Calculated properties

WNbTa₆C₄N₄ in Fmm2 by N12 (remark: doubtful: it includes the strain energy of another functional's geometry) => mixing energy relative to Ta₃NbC₂N₂ and Ta₃WC₂N₂ in the Pmm2 structure -2.758 meV per atom